formula & space group & theory & result \\
\hline
MgCu2 & Fd-3m & r²SCAN & unit-cell volume 337.0 Å³; number of formula units Z 8; volume per atom 14.04 Å³ \\
B2 HfPt & Pm-3m & r²SCAN & unit-cell volume 36.26 Å³; number of atoms in the cell 2; volume per atom 18.13 Å³ \\
Li2NbBiO6 & R-3 & r²SCAN & unit-cell volume (hexagonal axes, Z = 3) 335.2 Å³ \\
SbAsOS2 & Cmc21 & rVV10 & unit-cell volume 439.1 Å³; number of atoms in the cell 20; volume per atom 21.96 Å³ \\
Pu4Cl5F4 & I4/m & r²SCAN & unit-cell volume 511.2 Å³; number of formula units Z 2 \\
Sn$_{4}$HgSeTe$_{4}$ & I4mm & r²SCAN & unit-cell volume 612.9 Å³; number of atoms in the cell 20 \\
PtCu$_{6}$ & Fmmm & GGA-PBEsol & unit-cell volume 342.4 Å³; number of formula units Z 4 \\
NiSO4 & Cmcm & RPBE & unit-cell volume 281.0 Å³; number of formula units Z 4 \\
MoCoAs & Pnma & r²SCAN & unit-cell volume (Z = 4) 159.4 Å³; volume per atom 13.28 Å³ \\
VWHf$_{2}$C$_{4}$ & R-3m & MACE-MPA-0 (machine-learned potential) & unit-cell volume (hexagonal axes) 263.4 Å³; number of atoms in the cell 24 \\
L-Mg$_{2}$NF & - & r²SCAN & unit-cell volume (16 atoms) 175.0 Å³; volume per atom 10.94 Å³ \\
HfScIr$_{2}$ & Fm-3m & HSE & unit-cell volume (16 atoms) 272.2 Å³; volume per atom 17.02 Å³ \\
MgPt4Hg2Zn & P4/mmm & r²SCAN & unit-cell volume (8 atoms) 129.2 Å³ \\
CuPt-ordered InGaAs2 & R3m & PET-OMAD-S (machine-learned potential) & unit-cell volume (hexagonal axes, 12 atoms) 306.1 Å³ \\
CuTe$_{2}$ & Pnnm & r2SCAN+D3(BJ) & unit-cell volume (6 atoms) 146.7 Å³; volume per atom 24.45 Å³ \\
C20H10Cl2N2 & C2/c & r2SCAN+rVV10 & unit-cell volume (Z = 4) 1439 Å³; volume per atom 10.58 Å³ \\
Co$_{2}$HfGa$_{2}$ & I4/mmm & PET-OMat-S (machine-learned potential) & unit-cell volume (10 atoms) 147.7 Å³ \\
As$_{2}$Te$_{12}$Cl$_{4}$ & C2 & r2SCAN+D4 & unit-cell volume (Z = 2) 1247 Å³ \\
ZrCoGe$_{2}$ & P4/nmm & r²SCAN & unit-cell volume 129.2 Å³; number of atoms in the cell 8 \\
Mg$_{2}$BrI$_{3}$ & Pm & HSE06+D3 & unit-cell volume 200.8 Å³; number of formula units Z 1 \\
MnFe$_{6}$PtN$_{2}$ & P4/mmm & GGA-PBE & unit-cell volume 112.6 Å³; number of atoms in the cell 10 \\
Y$_{2}$Cu$_{2}$S & P-6m2 & PET-OMat-S (machine-learned potential) & unit-cell volume 103.3 Å³; number of formula units Z 1 \\
CuBS$_{2}$ & Pna2$_{1}$ & r²SCAN & unit-cell volume (16 atoms) 225.6 Å³ \\
Cu20Zn3Be7O40 & I-4m2 & r²SCAN & unit-cell volume (140 atoms) 1277 Å³ \\
ZnFe$_{3}$O$_{4}$ & P4$_{2}$/mmc & r2SCAN+U & unit-cell volume (16 atoms) 194.1 Å³ \\
Y2ScNi & Pnma & r²SCAN & unit-cell volume (16 atoms) 391.0 Å³ \\
anatase-type SnO$_{2}$ & I4$_{1}$/amd & HSE & unit-cell volume 162.3 Å³; number of formula units Z 4 \\
YThBi & P4/nmm & r2SCAN+rVV10 & unit-cell volume 183.6 Å³; number of formula units Z 2; volume per atom 30.60 Å³ \\
Hf2FePdP2 & P-4m2 & r²SCAN & unit-cell volume (6 atoms) 98.37 Å³; volume per atom 16.39 Å³ \\
Ta$_{4}$AlGe & I422 & r2SCAN+SOC & unit-cell volume 202.0 Å³; number of formula units Z 2 \\
Ti2W3C2N3 & P-6m2 & LDA & unit-cell volume 99.02 Å³; number of atoms in the cell 10; volume per atom 9.902 Å³ \\
LaAl$_{2}$Pb$_{2}$ & P-3m1 & SevenNet-0 (machine-learned potential) & unit-cell volume 143.7 Å³; number of atoms in the cell 5 \\